Zr2Ga (space group P-62m) by r2SCAN => energy above hull 27 meV/atom, cohesive energy 5.24 eV/atom, states at Fermi level 0.67 per eV per atom, unenhanced Sommerfeld coefficient 4.77 mJ/(mol K²), density 6.75 g/cm³
MoPt9Al2 (space group P4/mmm) by r2SCAN => energy above hull 26 meV/atom, cohesive energy 5.90 eV/atom, states at Fermi level 0.48 per eV per atom, unenhanced Sommerfeld coefficient 13.4 mJ/(mol K²), density 17.65 g/cm³, formation energy with spin-orbit coupling -0.550 eV/atom
Rb2U3NpO12 (space group R-3m, no. 166) by r2SCAN => energy above hull 60 meV/atom, cohesive energy 6.28 eV/atom, states at Fermi level 0.62 per eV per atom, unenhanced Sommerfeld coefficient 26.5 mJ/(mol K²), density 6.33 g/cm³, formation energy with spin-orbit coupling -3.200 eV/atom
Fe4RhAu (space group F-43m) by r2SCAN => energy above hull 136 meV/atom, cohesive energy 4.56 eV/atom, states at Fermi level 0.56 per eV per atom, unenhanced Sommerfeld coefficient 7.92 mJ/(mol K²), density 11.02 g/cm³, formation energy with spin-orbit coupling 0.016 eV/atom
MgRh6GeAs3 (space group P-6m2, no. 187) by r2SCAN => energy above hull 3 meV/atom, cohesive energy 4.85 eV/atom, states at Fermi level 0.45 per eV per atom, unenhanced Sommerfeld coefficient 11.7 mJ/(mol K²), density 9.39 g/cm³
Rh8Pt2Al (space group C2/m, no. 12) by r2SCAN => energy above hull 40 meV/atom, cohesive energy 5.53 eV/atom, states at Fermi level 1.14 per eV per atom, unenhanced Sommerfeld coefficient 29.6 mJ/(mol K²), density 13.4 g/cm³, formation energy with spin-orbit coupling -0.210 eV/atom
Sc4Ti2Si3C3 (space group C2/c, no. 15) by r2SCAN => energy above hull 83 meV/atom, cohesive energy 5.97 eV/atom, states at Fermi level 0.52 per eV per atom, unenhanced Sommerfeld coefficient 14.6 mJ/(mol K²), density 3.63 g/cm³
Cm (space group Fm-3m) by r2SCAN => energy above hull 0.0 meV/atom, cohesive energy 3.78 eV/atom, states at Fermi level 1.09 per eV per atom, unenhanced Sommerfeld coefficient 3.10 ×10⁻⁴ k_B/K per atom, density 13.13 g/cm³, net moment 0.00 μB per formula unit
LiSr2Pd4As3 (space group P-4m2, no. 115) by r2SCAN => energy above hull 16 meV/atom, cohesive energy 3.88 eV/atom, states at Fermi level 0.44 per eV per atom, unenhanced Sommerfeld coefficient 10.3 mJ/(mol K²), density 7.12 g/cm³
Eu3MnO6 (space group R-3) by r2SCAN+U => energy above hull 57 meV/atom, states at Fermi level 0.83 per eV per atom, unenhanced Sommerfeld coefficient 19.4 mJ/(mol K²), density 7.10 g/cm³
Sc2ZrInO (space group P4/mmm, no. 123) by r2SCAN => energy above hull 78 meV/atom, cohesive energy 5.29 eV/atom, states at Fermi level 0.65 per eV per atom, unenhanced Sommerfeld coefficient 7.65 mJ/(mol K²), density 5.85 g/cm³
Sr2IrAgAl4 (space group Amm2, no. 38) by r2SCAN => energy above hull 58 meV/atom, cohesive energy 3.99 eV/atom, states at Fermi level 0.46 per eV per atom, unenhanced Sommerfeld coefficient 8.64 mJ/(mol K²), density 5.28 g/cm³, formation energy with spin-orbit coupling -0.493 eV/atom
Y2RuAu (space group P4/mmm, no. 123) by r2SCAN => energy above hull 0.0 meV/atom, cohesive energy 5.16 eV/atom, states at Fermi level 0.54 per eV per atom, unenhanced Sommerfeld coefficient 5.08 mJ/(mol K²), density 9.28 g/cm³, formation energy with spin-orbit coupling -0.680 eV/atom
Sc6Fe2Rh (space group Immm) by r2SCAN => energy above hull 85 meV/atom, cohesive energy 4.55 eV/atom, states at Fermi level 0.85 per eV per atom, unenhanced Sommerfeld coefficient 18.09 mJ/(mol K²), density 4.60 g/cm³
YOsPO (space group P4/nmm, no. 129) by r2SCAN => energy above hull 14 meV/atom, cohesive energy 6.68 eV/atom, states at Fermi level 0.19 per eV per atom, unenhanced Sommerfeld coefficient 1.76 mJ/(mol K²), density 8.63 g/cm³, formation energy with spin-orbit coupling -2.049 eV/atom
ScNbAl4 (space group F-43m) by r2SCAN => energy above hull 25 meV/atom, cohesive energy 4.61 eV/atom, states at Fermi level 0.06 per eV per atom, unenhanced Sommerfeld coefficient 0.90 mJ/(mol K²), density 4.07 g/cm³